{"formula": "LaAg5", "sg": "P6/mmm", "case": "magnesium-for-silver substitution (MgAg) (6-fold site), 1-in-30 replacement", "xc": "HSE", "remark": "doubtful", "substitutional energy [eV]": -0.1}